Calculated properties

formula	space group	functional	result
RbLiCo2Br8	P-1	r2SCAN+U+rVV10	magnetic moment per formula unit 0.00 μB
Ga2HfO3	I4/mmm	r2SCAN meta-GGA	total magnetic moment per formula unit 0.00 μB
Sc2O2ICl	Pmm2	r2SCAN+D4	magnetic moment per formula unit 0.00 μB
Y5AgIn4	P4/mmm	r2SCAN meta-GGA	net moment 0.17 μB/formula unit
NaBi5Nb4O18	Cm	HSE06 hybrid DFT	total spin moment 0.00 μB/formula unit
SiSe2	P-3m1	HSE06+D3	total magnetic moment 0.00 μB per formula unit
LaFeZn11	C2/m	r2SCAN meta-GGA	magnetic moment 0.00 μB per formula unit
Sr2Ca5Mg	I4/mmm	r2SCAN meta-GGA	total magnetic moment per formula unit 0.00 μB